Calculated properties

[DFT-HSE06] AgMgInCl6 (P312): computed band-gap energy = 3.65 eV
[DFT (LDA)] rhombohedral CrBr₃, nanosheet, 1-layer: cleavage energy = 0.24 J m⁻²
[DFT-PBE] Gd₂MnTiO₆ (P2₁/c): volume per atom = 12.1 A^3/atom
[PET-OMAD-S (machine-learned potential)] NaAgCl₂ (P4/mmm): VRH shear modulus G = 13.57 GPa, modulus of elasticity (Hill average) = 36.75 GPa, maximum zone-centre vibrational frequency of the computational cell = 215.1 cm⁻¹, formation energy referenced to the Fm3̄m phases of AgCl and NaCl = -1.479 meV/atom, ν_H = 0.354, longitudinal acoustic velocity (polycrystalline average) = 3.866 km s⁻¹
[DFT-r2SCAN] NaTa2N3 (P-3m1): density = 10.29 g/cm3, decomposition energy (negative if stable) = 96 meV/atom, cohesive energy = 6.33 eV per atom, density of states at the Fermi level = 0.15 per eV per atom
[r2SCAN+rVV10] antiperovskite Mg₃BiN: volume per atom = 16.9 A^3/atom
[r2SCAN+U] MnReF₆ (I4/m): density = 4.65 g/cm3, decomposition energy (negative if stable) = 13 meV/atom
[r2SCAN+rVV10] GeP₂ (P4̄2₁m): barrier height for layer gliding = 15.37 meV/Å²